Formula; Space group; Method; Result
HoGaPO; P6₃/mmc, #194; r2SCAN meta-GGA; "cell volume 279.4 Å³; number of formula units Z 4"
CaMn₂P₂; I4/mmm, #139; MACE-MPA-0 (machine-learned potential); cell volume (10 atoms) 148.4 Å³
Y₆WO₁₂; R3̄, #148; r2SCAN+D3(BJ); cell volume (hexagonal axes, Z = 3) 763.2 Å³
NaCdP; F-43m; r2SCAN meta-GGA; "cell volume 259.4 Å³; number of atoms in the cell 12"
CsKH₂F₄; I422, #97; SevenNet-0 (machine-learned potential); "cell volume 273.2 Å³; number of formula units Z 2"
TiNiGeSi; Pm; PET-OMat-S (machine-learned potential); "cell volume 115.5 Å³; number of atoms in the cell 8"
NbMo2Se4Te2; P-6m2; rev-vdW-DF2; cell volume (Z = 1) 207.4 Å³
CaBi₂O₆; P3̄1m, #162; r2SCAN meta-GGA; cell volume (9 atoms) 132.6 Å³